First-principles data

compound & space group & theory & calculated band-gap energy [eV] \\
\hline
Ca4La2Ru & C2/m & DFT (r2SCAN) & 0.0 \\
platinum gold bismuth telluride Pt2AuBi2Te2 & No. 160 & DFT-LDA & 0.0 \\
Li2Sn3O7 & C2/m & DD-r2SCANH with spin-orbit coupling & 5.5 \\
calcium iron titanium oxide CaFe2TiO6 & No. 146 & hybrid DFT (HSE06) & 3.3 \\